First-principles data

PET-OMat-S (machine-learned potential) predicts that RuMo intermetallic (Cmmm, #65) has a unit cell volume of 179.2 Å³ and a number of formula units Z of 6.
DFT-PBEsol gives columbite CaNb2O6 a unit cell volume of 447.5 Å³ and a number of formula units Z of 4.
PBE+D3(BJ) gives stannite-type Cu2CdSnSe4 a unit cell volume (16 atoms) of 394.7 Å³.
vdW-DF2 gives Ta2ReS2Se4 (P3m1) a unit cell volume of 216.0 Å³ and a number of formula units Z of 1.
DFT-PBEsol predicts that zirconium silver oxide (ZrAg5O3) (P31m, #157) has a unit cell volume (Z = 1) of 133.0 Å³.
DFT (LDA) gives In2GeCl3I3 (R3m, #160) a unit cell volume (hexagonal axes) of 794.6 Å³ and a number of atoms in the cell of 27.
DFT-r2SCAN gives strontium manganese phosphide (Sr3Mn2P4) (C2/m, #12) a unit cell volume of 430.6 Å³ and a number of atoms in the cell of 18.
PET-OMat-S (machine-learned potential) predicts that In2Al2P3As (Fmm2, #42) has a unit cell volume (32 atoms) of 771.1 Å³ and a volume per atom of 24.10 Å³.
r2SCAN+U gives zinc cobalt fluoride (ZnCoF5) (C2/c, #15) a unit cell volume (Z = 4) of 339.4 Å³.
SevenNet-l3i5 (machine-learned potential) gives rock-salt HfN a unit cell volume (Z = 4) of 93.40 Å³.
HISS predicts that MoWIrCu intermetallic (F222, #22) has a unit cell volume (16 atoms) of 224.5 Å³.
DFT-r2SCAN gives iron telluride (FeTe) (P6_3/mmc, #194) a unit cell volume of 83.72 Å³ and a number of formula units Z of 2.